Simulation summary

formula	symmetry	case	method	remark	result
K3HoBr6	P21/c	-	HSE06 hybrid DFT	4f levels left out	computed minimum direct band gap 5.90 eV
cubic dicopper oxide (Cu2O)	Pn-3m	H–H defect pair (H_i–H_i)	HSE06 hybrid DFT	the host may rearrange around H_i–H_i(-2); the host may rearrange around H_i(-1)	binding energy of the complex for n-type limit, EF = Ec (positive = bound) 0.55 eV
glassy Si0.214B0.243N0.543:H (30 at.% H, mass density 2.367 g cm⁻³)	-	-	r2SCAN+rVV10	a learned potential made the glass	mean Z*_B 1.92 e; mean Z*_H 0.07 e; mean Z*_N -2.09 e; mean Z*_Si 2.99 e
tetragonal PdCrGeO6	P42nm	-	r2SCAN+SOC	-	m_orb(Pd) for M ∥ c 0.000 Bohr magnetons; m_orb(Cr) for M ∥ c -0.029 Bohr magnetons; local orbital moment on Pd for spin quantisation along the a axis 0.003 Bohr magnetons; local orbital moment on Cr for spin quantisation along the a axis -0.030 Bohr magnetons
TiN/InGaP2 (110) Schottky junction	-	-	r2SCAN meta-GGA	-	γ_int 1.60 J/m^2
tetragonal Ni4Cu5	I4/mmm	-	r2SCAN meta-GGA	-	net magnetization 0.19 μ_B/atom
hexagonal tungsten mononitride (WN)	P63mc	-	AM05	-	electronic density of states near the Fermi level (within about 0.4 eV) 0.384 states/eV per atom
ScCo3Ge2	C2/m	-	r2SCAN meta-GGA	-	formation energy from the elements -0.34 eV atom⁻¹
Ca2Cu3AuGa4	P-4m2	-	r2SCAN meta-GGA	-	interband ε2 at 3 eV 4.2; interband ε2 at 5 eV 6.5
BiMnVO5	P-1	-	r2SCAN+U	-	pressure derivative of the band gap -57.5 meV/GPa; computed band-gap deformation potential dE_g/d ln V 2.92 eV; computed dE_g^dir/d ln V 2.86 eV; d ln μ/d ln V of the magnetic moment μ 0.05; bulk modulus 50.7 GPa
MoO3 on SnS2	-	-	r2SCAN+rVV10 with HSE06 band edges	this method failed a lab check: barrier for holes	valence-band offset (bottom layer minus the top layer) 2.27 eV
monoclinic In6GaAs3Sb4	Cm	4 GPa	HSE06 hybrid DFT	-	computed Eg 0.48 eV
tetragonal ordered Hg0.25Cd0.75Te	I-42m	Cd vacancy defect, Wyckoff site 2b, x = 0, y = 0, z = 0.5, growth conditions minimizing the defect formation energy	r2SCAN+rVV10 with HSE06 band edges	further charges may be stable	formation energy at the VBM for charge state +2 1.31 eV; formation energy at the VBM for charge state 0 1.46 eV; formation energy at the VBM for charge state -2 2.22 eV
(100)-oriented monoclinic LuHOSe surface	P21/m	15.2 Å thick film	GGA-PBEsol	-	surface energy per unit area 0.52 J/m^2
rhombohedral Co3Zn2Ge2	R-3m	-	r2SCAN meta-GGA	-	average volume per atom 12.6 Å3/atom
V8Ni	I4/mmm	-	r2SCAN meta-GGA	-	bulk modulus K 200 GPa
CaZrO3 (100) (Pnma)/CuInS2 (110) (I-42d)	-	-	r2SCAN+rVV10	-	interfacial work of separation 1.13 J/m^2; minimum interfacial distance 2.13 Å; dipole-induced potential shift at the interface -0.589 eV
Gd4OsBr4	C2/c	-	r2SCAN+rVV10	-	spacing between the uppermost valence band and the next one of like spin 0.41 eV
TiCrSn2O8	Immm	-	r2SCAN meta-GGA	-	lowest optical-branch frequency at the BZ center (negative for an imaginary mode) 69.38 cm-1
wurtzite-stannite Cu2HgGeS4	-	-	r2SCAN shifted to the HSE06 gap	-	static refractive index n(0) 2.85; clamped-ion dielectric permittivity ε(∞) 8.15; optical constant n at 589 nm 3.03; birefringence Δn at long wavelengths 0.109; double refraction for 589 nm light 0.129; absorption threshold for vertical transitions at α = 1 μm⁻¹ 1.23 eV
glassy Si19.7Al13.3Y4.9O52.8N9.3	-	-	r2SCAN+rVV10	a learned potential made the glass	density d 3.13 g cm⁻³
R-3m Ti5Al2C3(0001) on Fd-3m ZnCr2O4(111)	-	-	r2SCAN+rVV10	this method failed a lab check: work of separation	interfacial work of separation 2.95 J/m^2
tetragonal Hf2ZrSiSe8	P-42m	-	HSE12s	-	computed direct gap Eg,dir 0.996 eV; median of the optical transition energies 4.083 eV
CrP4O12	C2/c	-	r2SCAN+U	-	electric field gradient (EFG) Vzz at chromium nuclei -6.00 ×10²¹ V/m²; η of the EFG at Cr 0.57; Cr quadrupolar coupling magnitude 21.7 MHz; highest pure quadrupole resonance frequency of chromium 11.4 MHz
tetragonal ordered AlAs0.5P0.5	I-42d	for T = 600 K	r2SCAN meta-GGA	-	frequency below which phonons contribute 50% of κL 64 cm-1; frequency below which phonons contribute 90% of κL 151 cm-1
tetragonal SrAl3Si	I4mm	Si-site Zn, substitution level 1/5	r2SCAN meta-GGA	-	substitution energy -0.41 eV
monoclinic BeCN2	Cm	-	r2SCAN and r2SCAN+rVV10	-	refractive index for light polarized at θ = 75° from z and φ = 0° from x 1.638; refractive index for light polarized at θ = 15° from z and φ = 180° from x 2.127; refractive index for light polarized along the b axis 2.247
rhombohedral SrZr(BO3)2	R-3	-	r2SCAN0	-	formation energy from the elements -3.23 eV atom⁻¹
Cu3SbS4	Pmn21	Sn substituting for Cu (site 2 of 2), 1 in 12	DFT-LDA	-	electronic density of states near the Fermi level (within about 0.4 eV) 0.399 states/eV per atom
Cs2GaNpBr6	C2/m	-	r2SCAN+rVV10	-	magnetic moment at the Np site 3.75 Bohr magnetons
T′-phase lanthanum copper oxide	-	+2% biaxial strain parallel to (001), zero out-of-plane strain	GGA-PBEsol	-	resistivity ρ at 300 K 49.2 uOhm cm
cubic LaFe7O12	Im-3	-	GGA-PBEsol	-	net magnetization 0.65 μ_B/atom